Calculated properties

LiScSe$_2$ in R$\bar{3}$m
functional: DFT (r2SCAN)
constant-volume specific heat capacity at 298 K: 0.448 J/(g K)

InSn$_2$Bi in Fm$\bar{3}$m
functional: r2SCAN+rVV10
Fermi-level density of states g(E$_F$) in the presence of SOC: 0.72 per eV per atom

CaCuBi in P6$_3$/mmc
functional: r2SCAN+rVV10
electronic density of states at the Fermi level N(E$_F$): 0.031 per eV per atom

MgPrZn in P$\bar{6}$2m
functional: DFT (PBEsol)
calculated VBM–CBM gap: 0.00 eV

Pb3SSeTe in C2/m, (100) surface, 13.0 Å film
functional: DFT (LDA)
remark: doubtful: it includes the strain energy of another functional's geometry
specific surface energy: 0.51 J/m2

vanadium digermanide (VGe$_2$) in Fddd
functional: DFT (r2SCAN)
(ρλ)_max (worst transport axis): 23.6 ×10⁻¹⁶ Ω m²
spin polarization P of the electric current: -28 %

LaRhIn in P2$_1$/m
functional: DFT (r2SCAN)
average net Bader charge per La atom: 1.38 e
average net Bader charge per Rh atom: -1.32 e
average net Bader charge per In atom: -0.06 e

Ti$_2$InGa in P4/mmm
functional: PET-OMat-S (machine-learned potential)
cell volume per atom: 17.5 Å3/atom

Nb$_3$AsP$_2$(100) slab in Fdd2, 7.1 Å slab
functional: DFT (PBEsol)
specific surface energy: 2.37 J/m2

PbMgCdCl6 in P-31c
functional: r2SCAN+rVV10
average electron effective mass: 1.10 m_e

Li$_2$Zr$_2$Ni$_2$GaAl in P$\bar{4}$m2
functional: DFT (r2SCAN)
Ga 4p orbital occupancy per atom: 2.8
occupied Ga 4p band centre relative to the VBM: -1.94 eV
Al 3p orbital occupancy per atom: 2.8
occupied Al 3p band centre relative to the VBM: -1.86 eV

Mn9Fe3Co2Ge2 in Pm
functional: DFT (r2SCAN)
remark: doubtful
magnetization M: 1.81 μB per atom